Simulation summary

K3Sc3USe8 (R-3m, #166) was studied in r2SCAN+rVV10, where its U atomic magnetic moment μ(U) equals 1.95 μB.

Within r2SCAN, Y4AuSe2S (P2/m, #10) is found to have an ε_2^inter(3 eV) of 5.0 and an ε_2^inter(5 eV) of 6.1.

The (221) facet of Ti6IrZn (Pm-3, #200) was studied in r2SCAN, where its surface energy per unit area equals 2.13 J m-2.

Within r2SCAN, Cu2ZnGa (Fm-3m) is found to have a Cu 3d PDOS at E_F (states/eV/Cu atom) of 0.056, a Zn 3d PDOS at E_F (states/eV/Zn atom) of 0.007, a Ga 4s PDOS at E_F (states/eV/Ga atom) of 0.052 and a Ga 4p PDOS at E_F (states/eV/Ga atom) of 0.31.

Within r2SCAN, La2Pd3PtGe4 (P-4m2, #115) is found to have a V/N of 19.5 Å³ per atom.

Within r2SCAN, Ag4ZnGa5 (C2/m, #12) is found to have an Ag 4d PDOS at E_F (states/eV/Ag atom) of 0.054, a Zn 3d PDOS at E_F (states/eV/Zn atom) of 0.010, a Ga 4s PDOS at E_F (states/eV/Ga atom) of 0.085 and a Ga 4p PDOS at E_F (states/eV/Ga atom) of 0.33.

amorphous Ta71Ti17Ge12 oxide was studied in r2SCAN+rVV10 (remark: a learned potential made the glass), where its Cahill-Pohl minimum thermal conductivity at 300 K equals 0.77 W/m-K, its high-temperature limit of the Cahill-Pohl minimum thermal conductivity equals 0.83 W/m-K, its longitudinal sound velocity equals 4.07 km/s and its transverse sound velocity v_t equals 2.29 km/s.

Within r2SCAN+rVV10, K2CaCu2Cl6 (C2/m, #12) is found to have an average electron effective mass of 0.53 m_0.

Within r2SCAN+rVV10, C5H9N3S (P-1) is found to have a convex hull distance ΔE_hull of 208 meV per atom, an energy of cohesion of 4.33 eV atom⁻¹ and a crystal density of 1.35 g/cm^3.

CoNi9 (Cmc21, #36) was studied in r2SCAN, where its formation enthalpy equals 0.03 eV atom⁻¹.

Experiment gives K2CuCl4·2H2O (P42/mnm) a Curie temperature of 0.877 K and a Curie-Weiss temperature of 1.2 K. mitscherlichite (K2CuCl4·2H2O) was studied in r2SCAN+U, where its Curie temperature (Tc) equals 2.4 K, its magnetic transition temperature (MFA) equals 3.1 K, its Weiss temperature equals 3.1 K, its spin-wave bandwidth equals 2.8 meV, its spin wave stiffness D equals 12 meV Å² and its exchange stiffness A equals 0.02 pJ/m.

Within r2SCAN, NbPd2Te3 (P21/m) is found to have a calculated energy band gap of 0.00 eV.

TaPd (P4/mmm, #123) was studied in PBEsol, where its lowest zone-center optical phonon frequency (negative if imaginary) equals 129.8 cm^-1.

Within r2SCAN, Pd2Au2Zn3 (C2/m, #12) (remark: metallic, and in good metals electrons carry most of the heat) is found to have a Pugh ratio (K/G) of 3.43, a longitudinal wave speed c_L of 3.92 km/s, a shear wave velocity of 1.80 km/s, a mean acoustic wave velocity of 2.02 km/s, a Θ_D of 240 K and a minimum lattice thermal conductivity κ_min of 0.66 W/m-K.

Sr8Be2GeSi5B4O28 (P2) was studied in HSE06, where its calculated direct gap E_g^dir equals 6.48 eV.

Within r2SCAN shifted to the HSE06 gap, Na3Mn2InS6 (P-1, #2) is found to have a calculated absorption onset energy minus bandgap of 0.14 eV, an energy at which direct absorption first reaches 10 per micrometre of 2.46 eV, a direct optical absorption coefficient α at λ = 589 nm of 1.5 per μm and a maximum theoretical PV efficiency for a 0.5-micrometer-thick absorber (direct absorption only) of 24.6 %.

Ba8Rh2Ag (C2/m, #12) was studied in r2SCAN, where its magnetization M equals 0.03 μB/atom.

Sr2AlSiP (P21/m, #11) was studied in HSE06 + SOC, where its ratio of electrical conductivity to relaxation time along the highest-conductivity axis at 600 K without doping equals 0.016 ×10¹⁸ per Ω m s, its ratio of electrical conductivity to relaxation time along the highest-conductivity axis at 900 K without doping equals 0.31 ×10¹⁸ per Ω m s, its undoped electrical conductivity over relaxation time along the second principal axis at 600 K equals 0.0043 ×10¹⁸ per Ω m s, its undoped electrical conductivity over relaxation time along the second principal axis at 900 K equals 0.073 ×10¹⁸ per Ω m s, its undoped σ/τ along the least conducting axis at 600 K equals 0.0022 ×10¹⁸ per Ω m s and its undoped σ/τ along the least conducting axis at 900 K equals 0.039 ×10¹⁸ per Ω m s.

NaVCl4 (C2/c, #15) was studied in r2SCAN+U+rVV10, where its electron effective mass at 7° from the a axis equals 2.7 m_0, its electron effective mass along the b axis equals 12 m_0 and its electron effective mass at 7° from the normal to the ab plane equals 16 m_0.

Ni5Pt7 (P-1, #2) was studied in r2SCAN, where its Ni 3d PDOS at E_F (states/eV/Ni atom) equals 1.11 and its Pt 5d PDOS at E_F (states/eV/Pt atom) equals 0.69.

SrSiH6 (R-3m, #166) was studied in SCAN, where its V/N equals 9.6 Å³ per atom.

VMoPt4 (Pmmm, #47) was studied in r2SCAN, where its bulk elastic modulus equals 269 GPa.

Rh4Ge3As (Pm, #6) was studied in r2SCAN, where its crystal density equals 9.61 g/cm^3, its decomposition energy ΔE_d (compound minus competing phases) equals -5 meV per atom, its energy of cohesion equals 5.12 eV atom⁻¹ and its density of states at the Fermi level equals 0.27 per eV per atom.

Within r2SCAN+U, KWO(P2O7) (P21/c, #14) is found to have an electric field gradient V_zz at K of 2.08 ×10²¹ V/m², a K quadrupolar asymmetry parameter η_Q of 0.15, a modulus of the potassium nuclear quadrupole coupling e²Qq/h of 3.03 MHz, a highest pure quadrupole resonance frequency of potassium of 1.52 MHz, an electric field gradient V_zz at W of -3.85 ×10²¹ V/m² and a W quadrupolar asymmetry parameter η_Q of 0.26.

Nb2S9 (P-1, #2) was studied in r2SCAN+rVV10, where its Nb root mean square displacement (1D RMSD) at 0 K equals 0.037 Å and its S root mean square displacement (1D RMSD) at 0 K equals 0.056 Å.

CaRh4O8 (R-3m, #166) was studied in r2SCAN, where its mean atoms-in-molecules (AIM) charge on Ca equals 1.64 e, its mean atoms-in-molecules (AIM) charge on Rh equals 1.47 e and its mean atoms-in-molecules (AIM) charge on O equals -0.94 e.

C7H9N2O4P (P-1) was studied in HSE06, where its calculated direct gap E_g^dir equals 4.68 eV and its calculated band gap with SOC equals 4.63 eV.

The (100) surface of V2AuS4 (Imm2) (6.3 Å film) was studied in WC, where its density of states within about 0.2 eV of the Fermi energy equals 0.380 states/eV per atom.

Tl2UTe2O8 (P-1) was studied in r2SCAN, where its modulus of elasticity in shear equals 14.3 GPa, its E equals 34.7 GPa, its Poisson's ratio equals 0.22, its crystal density equals 7.02 g/cm^3, its bulk modulus equals 15.8 GPa and its universal anisotropy index A^U equals 2.6.

Within SevenNet-0 (machine-learned potential), CoCuIn3 (P3m1, #156) (remark: without LO-TO splitting) is found to have an ω_max(Γ) of 189 cm^-1.

CoFeO(PO4) (Pnma, #62) was studied in r2SCAN+U, where its electric field gradient V_zz at Co equals -9.48 ×10²¹ V/m², its Co quadrupolar asymmetry parameter η_Q equals 0.28, its modulus of the cobalt nuclear quadrupole coupling e²Qq/h equals 96.3 MHz, its highest pure quadrupole resonance frequency of cobalt equals 20.5 MHz, its electric field gradient V_zz at Fe equals -7.99 ×10²¹ V/m² and its Fe quadrupolar asymmetry parameter η_Q equals 0.18.

Within r2SCAN, Hf2TaCo (P4/mmm) is found to have a Hf 5d PDOS at E_F (states/eV/Hf atom) of 0.76, a Ta 5d PDOS at E_F (states/eV/Ta atom) of 0.73 and a Co 3d PDOS at E_F (states/eV/Co atom) of 0.25.